{"formula": "CrSbS₄", "sg": "#12", "xc": "r²SCAN+rVV10", "EFG V_zz (Cr) [×10²¹ V/m²]": 1.25, "chromium electric field gradient (EFG) asymmetry parameter": 0.05, "unsigned quadrupole coupling constant (QCC) of Cr [MHz]": 4.53, "maximum chromium nuclear quadrupole resonance (NQR) frequency [MHz]": 2.26, "EFG V_zz (Sb) [×10²¹ V/m²]": -7.36, "antimony electric field gradient (EFG) asymmetry parameter": 0.22}
{"formula": "Re₆Sr₂S₁₁", "sg": "#167", "case": "at 300 K", "xc": "r2SCAN", "intragrain lattice thermal conductivity along a for a grain size of 100 nm [W/mK]": 1.0, "κ_L along b in a single 100 nm grain [W/mK]": 1.0, "lattice thermal conductivity κ_L of an individual 100 nm crystallite along the c axis [W/mK]": 1.7}
{"formula": "ScMnAc₂S₆", "sg": "#14", "xc": "r2SCAN", "mean atomic volume [Å^3/atom]": 23.1}
{"formula": "SnIn₂MgAs₄", "sg": "#121", "case": "Mg monovacancy, in the growth that favours it most", "xc": "r²SCAN+rVV10 with HSE06 band edges", "remark": "further charges may be stable", "defect formation energy at mid-gap [eV]": 2.04}
{"formula": "VHf₅Sb₂", "sg": "#140", "xc": "r2SCAN", "Sb 5p PDOS per atom integrated over occupied states": 3.6, "mean energy of the filled antimony 5p states measured from the Fermi level [eV]": -3.91}
{"formula": "ScAs/AlGaN₂(0001) interface", "xc": "r²SCAN with HSE06 band edges", "remark": "this method failed its lab check", "n-type barrier height [eV]": 2.16, "p-type barrier height [eV]": 2.02}
{"formula": "HfYN₂", "sg": "#166", "xc": "r2SCAN", "partial DOS of Y 4d states at E_F per eV and Y atom": 0.32, "partial DOS of Hf 5d states at E_F per eV and Hf atom": 0.35, "partial DOS of N 2p states at E_F per eV and N atom": 0.073}
{"formula": "SnPdRhLa", "sg": "#164", "xc": "r2SCAN", "bulk modulus B [GPa]": 83}